Simulation summary

crystal & symmetry & system & functional & remark & γ$_{el}$ [mJ/(mol K²)] \\
\hline
rhombohedral CoCu & R$\bar{3}$m, #166 & at 10 GPa & PBEsol+DMFT & - & 34.60 \\
CsTiSe2 & C2/c & - & PBEsol+DMFT & - & 25.436 \\
orthorhombic TaNiAl & Imma, #74 & - & PBEsol+DMFT & - & 7.578 \\
rhombohedral BiNiO$_3$ & R3c, #161 & -1% uniaxial strain along [0001] & PBEsol+DMFT & - & 12.700 \\
tetragonal V$_5$CrPd$_2$ & P$\bar{4}$m2, #115 & - & PBEsol+DMFT & - & 57.816 \\
W$_2$IrRh & - & (110) film, about 8 Å thick, with Co for the outermost Rh & PBEsol+DMFT & - & 11.952 \\
tetragonal Ti$_2$ZrVGe$_2$ & P$\bar{4}$m2, #115 & - & PBEsol+DMFT & - & 18.510 \\
WMoAl2 & Cmmm & - & PBEsol+DMFT & - & 5.916 \\
Pd8Al & C2/m & on the lattice of Au8Al & PBEsol+DMFT & - & 28.287 \\
CuAl2-type Ta$_2$Ni & - & - & PBEsol+DMFT & - & 7.809 \\
hexagonal Mn$_3$ZnGe$_2$ & P6/mmm, #191 & - & PBEsol+DMFT & - & 66.36 \\
Ir2Ni3Pt9Ag2 & I4/mmm & - & PBEsol+DMFT & - & 59.54 \\
MgPtPdSi & Pmmm & on the lattice of MgPtPdGe & PBEsol+DMFT & - & 3.860 \\
ZrCoSi & P4/nmm & - & PBEsol+DMFT & - & 7.881 \\
tetragonal Ir$_2$Co$_3$ (110) surface & I4/mmm, #139 & 5.6 Å film & PBEsol+DMFT & - & 82.70 \\
tetragonal Hf$_3$TaPd$_2$ & P4mm, #99 & - & PBEsol+DMFT & - & 6.066 \\
monoclinic Y$_2$Pd$_2$Pt$_4$Si & C2/m, #12 & - & PBEsol+DMFT & - & 6.552 \\
TiRhCoGa & F-43m & - & PBEsol+DMFT & not the ground state & 17.280 \\
rhombohedral YTi$_3$O$_6$ & R3, #146 & - & PBEsol+DMFT & - & 20.85 \\
westerveldite (FeAs) & - & (001) facet, 8.9 Å film & PBEsol+DMFT & not the ground state & 24.90 \\
orthorhombic PdNi$_5$B$_2$ & Immm, #71 & - & PBEsol+DMFT & - & 12.176 \\
hexagonal Hf$_3$Pt$_2$NiAl$_3$ (10$\bar{1}$0) surface & P$\bar{6}$2m, #189 & 6.1 Å film & PBEsol+DMFT & - & 20.781 \\
hexagonal LaNbB$_4$ & P6/mmm, #191 & - & PBEsol+DMFT & - & 2.070 \\
Ba2PtFeZn6 & Fm-3m & - & PBEsol+DMFT & - & 16.33 \\